DFT results

Ag1 Ge2 Se4 Tm1 [Cm]; a switching path (energies and Berry phases in r²SCAN+rVV10); intrinsic coercive field: 6.1 MV/cm
Cd5 H2 O6 [P-3m1]; a symmetry test for polarity (on r²SCAN+D4's structure); intrinsic coercive field: 0.0 MV/cm
K2GeCl4F2 [C2/m]; a symmetry test for polarity (on r²SCAN's structure); intrinsic coercive field: 0.0 MV/cm
WO3 (tungstic oxide) [P63]; a switching path (energies and Berry phases in LDA); intrinsic coercive field: 1.8 MV/cm